Simulation summary

Formula & Symmetry & System & Functional & Remark & (+/0) donor level above the valence band [eV] & (+/0) donor level below the conduction band [eV] & (0/-) acceptor level above the valence band [eV] & (0/-) acceptor level below the conduction band [eV] \\
\hline
triclinic DyPSe3S & P-1, #2 & F_Se, atomic position 2i: 0.07, 0.04, 0.73 & HSE06 hybrid DFT & 4f levels left out & 0.83 & 1.29 & 1.21 & 0.91 \\